At the HSE06+BSE level, ordered Mg0.5Zn0.5TlF3 (Fm-3m, No. 225) shows a ground-state direct-exciton binding energy of 0.494 eV and a n at 589 nm including e–h interaction of 1.986.
According to r2SCAN+rVV10, melt-quenched amorphous Al0.54Y0.24Si0.22O1.61 (remark: a learned potential made the glass) has a ρ of 3.46 g/cm³.
According to DFT-HSE06, ZrNb(PO4)3 (R3c, No. 161) has a high-frequency dielectric constant of 2.96, a refractive index of 1.72, a birefringence magnitude of 0.032, a normal-incidence reflectivity from ε_∞ of 0.070 and a high-frequency polarizability α_∞ of 23.8 Å³ per formula unit.
At the r2SCAN+rVV10 level, Na2Y(CO3)2(OH) (C2/c, No. 15) shows a ⟨q_Bader⟩(Na) of 0.90 e, a ⟨q_Bader⟩(Y) of 2.29 e, a ⟨q_Bader⟩(H) of 0.60 e, a ⟨q_Bader⟩(C) of 2.34 e and a ⟨q_Bader⟩(O) of -1.34 e.
At the DFT-r2SCAN level, TiZn2In (P4/mmm) shows a maximum ρλ over the transport axes of 16.1 ×10⁻¹⁶ Ω m².
At the DFT-r2SCAN level, NaLaEuH6 (P3, No. 143) shows an electric field gradient V_zz at Na of 1.01 ×10²¹ V/m², a (V_xx − V_yy)/V_zz at the Na site of 0.00, a magnitude of the Na quadrupole coupling constant of 2.53 MHz, a highest nuclear quadrupole resonance frequency of sodium of 1.27 MHz, an electric field gradient V_zz at La of -8.78 ×10²¹ V/m² and a (V_xx − V_yy)/V_zz at the La site of 0.00.
At the DFT-HSE06 level, the point defect N_{O} in ZnAl2O4 spinel (Fd-3m, No. 227) shows a ZPL (e⁻ capture at q = 0) of 3.82 eV, a lattice reorganization energy λ (e⁻ capture, initial q = 0) of 1.37 eV, an average phonon energy for electron capture in charge state 0 of 75 meV, a lower limit of the Huang-Rhys parameter for electron capture at q = 0 of 18.1, a classical barrier for electron capture by multiphonon emission at a center of charge 0 of 1.10 eV and an emission peak energy for radiative electron capture in charge state 0 of 2.46 eV.
According to DFT-r2SCAN, CuRhGeS4 (Imma, No. 74) has an energy offset between the first and second valence bands of 0.02 eV.
According to Stillinger-Weber (force field), ordered Zn0.5Hg0.5Se (Cmmm, No. 65) has an arithmetic mean of the Voigt and Reuss shear moduli of 19.60 GPa, a Hill-averaged Young's modulus of 53.03 GPa, a maximum zone-centre phonon frequency ω_max of the modelled cell of 345.6 cm-1, a mixing enthalpy with respect to P42/mnm HgSe and P42/mnm ZnSe of 8.952 meV atom⁻¹, a ν_H of 0.352 and a polycrystalline longitudinal elastic wave velocity v_l of 3.676 km s⁻¹.
According to r2SCAN+rVV10, MnSbSe4 (C2/m) has a plasma frequency ω_p of 2.12 eV, a Fermi velocity v_F (rms) of 3.99 ×10⁵ m/s, a product of electrical resistivity ρ and carrier mean free path λ of 48.5 ×10⁻¹⁶ Ω m², a plasma frequency along the direction where it is lowest of 0.78 eV, a Drude plasma energy (maximum over directions) of 2.97 eV and a figure of merit ρλ along the optimal transport axis of 28.9 ×10⁻¹⁶ Ω m².
At the r2SCAN+rVV10 level, C12H10Cl2Cu2N2 (P2_1/c, No. 14) shows a magnitude of the Cu quadrupole coupling constant of 31.3 MHz, a highest nuclear quadrupole resonance frequency of copper of 16.2 MHz, an electric field gradient V_zz at Cl of -6.40 ×10²¹ V/m², a (V_xx − V_yy)/V_zz at the Cl site of 0.37, a magnitude of the Cl quadrupole coupling constant of 12.6 MHz and a highest nuclear quadrupole resonance frequency of chlorine of 6.46 MHz.
According to DFT-r2SCAN, the 99Ru Mössbauer parameters of Ca2RuAuN (P4/mmm, No. 123) has a Ru IS vs. Ru metal of 0.00 mm/s, an eQV_zz(Ru) of -1.66 mm/s, an electric field gradient V_zz at Ru of -21.4 ×10²¹ V/m² and a (V_xx − V_yy)/V_zz at the Ru site of 0.00.
According to DFT-r2SCAN, HfFeGa5 (P4/mmm) has an atomic volume of 16.0 Å³/atom.
According to DFT-r2SCAN, VPd9Al2 (P4/mmm) has a plasma frequency ω_p of 2.85 eV, a Fermi velocity v_F (rms) of 2.80 ×10⁵ m/s, a product of electrical resistivity ρ and carrier mean free path λ of 19.2 ×10⁻¹⁶ Ω m², a plasma frequency along the direction where it is lowest of 2.05 eV, a Drude plasma energy (maximum over directions) of 3.18 eV and a figure of merit ρλ along the optimal transport axis of 16.1 ×10⁻¹⁶ Ω m².
According to r2SCAN with HSE06 band edges, the point defect Mg_{Al} in monoclinic GaAlO3 (C2/m, No. 12) (remark: further charges may be stable) has a number of unpaired electrons in the 0 charge state of 1 and a number of unpaired electrons in the -1 charge state of 0.00.
At the DFT-r2SCAN level, CoRh3Ir4 (C2/m, No. 12) shows a formation energy of -0.01 eV atom⁻¹.
At the DFT-r2SCAN level, Sc2Pt9Sb (P4/mmm, No. 123) shows a calculated band-gap energy of 0.00 eV.
According to DFT-HSE06, AlBP2 (R3m) (at 3 GPa) has a calculated lowest direct bandgap of 2.478 eV.
At the DFT-r2SCAN level, Mg4PtGa3 (Pmm2, No. 25) shows a Fermi-level density of states g(E_F) in the presence of SOC of 0.31 per eV per atom.
According to DFT-r2SCAN, MgAs2O6 (P-31m, No. 162) (at 300 kelvin) has a third-order anharmonic force in classically sampled thermal configurations as a percent of the harmonic force of 10, a four-phonon scattering as a percentage of all scattering of heat-carrying phonons of 4 and a coherences' conductivity κ_C as a percentage of total lattice thermal conductivity of 1.
According to DFT-r2SCAN, ScPd9Au2 (P4/mmm, No. 123) has a Fermi-level density of states g(E_F) in the presence of SOC of 0.91 per eV per atom.
At the HSE06+BSE level, fcc Ar (Fm-3m) (-0.8% biaxial strain in the (111) plane) shows a ground-state direct-exciton binding energy of 2.435 eV, an E_X (lowest bright state) of 7.766 eV and a n at 589 nm including e–h interaction of 1.400. In the lab, unstrained Ar (fcc, Fm-3m) shows an exciton binding energy of 2.36 eV (Wannier series Rydberg from n>1 states; n=1 exciton deviates, exciton series spectra). In the lab, unstrained Ar (solid, Fm-3m) shows a refractive index of 1.29 (20 K).
According to r2SCAN+D3(BJ)+SOC, Cu2HgSiSeS2Te (Cm) (+1% uniaxial strain along [001]) (remark: doubtful) has an effective mass of electrons of 0.15 m_e.
At the DFT-r2SCAN level, Fe2TiSb (Fm-3m, No. 225) shows a calculated band-gap energy of 0.00 eV.
At the DFT-r2SCAN level, CuAl6Si2 (P-62m, No. 189) shows an unscreened Drude plasma frequency ħω_p of 6.73 eV, a lowest principal unscreened plasma frequency of 6.12 eV, a ħω of the lowest plasmon of 17.01 eV, a localized surface plasmon resonance quality factor −ε_1/ε_2 at 633 nm of 0.38, a solar-weighted absorptance of an optically thick sample of 24 % and a visible transmittance T_vis at a film thickness of 10 nm of 8 %.
At the DFT-r2SCAN level, RbKBiO3 (C2/c) shows an atomic volume of 21.0 Å³/atom.
At the DFT-r2SCAN level, NaLiGe4O9 (Pca2_1, No. 29) shows a magnitude of the Li quadrupole coupling constant of 0.219 MHz and a highest nuclear quadrupole resonance frequency of lithium of 0.120 MHz.
At the r2SCAN+rVV10 with HSE06 band edges level, monolayer PbFI stacked on monolayer BiClTe (remark: this method failed a lab check: barrier for holes) shows a barrier height for holes going from BiClTe to PbFI of 1.025 eV.
At the DFT-HSE06 level, Cs3TlMn2Br8 (P-3m1, No. 164) shows a calculated direct gap E_g^dir of 4.55 eV and a calculated E_g (with SOC) of 4.18 eV.
According to DFT-r2SCAN, Zr5Mn4Zn (P4/mmm, No. 123) has a modulus of rigidity of 49.8 GPa, a modulus of elasticity of 126 GPa, a negative ratio of transverse to axial strain of 0.26, a mass density of 6.53 g/cm³, a modulus of hydrostatic compression of 89.0 GPa and a universal elastic anisotropy (A_U) of 0.84.
According to DFT-r2SCAN, ordered Sc2Hf0.5Zr0.5 (C2/c, No. 15) has a single-crystal elastic constant C46 of 0.0 GPa.
According to DFT-r2SCAN, LaZrTiIr2 (I-4m2, No. 119) has a colour parameter L* of 75, a colour parameter a* of 2, a yellowness (b*) of 6 and a chroma in the CIE L*a*b* colour space of 6.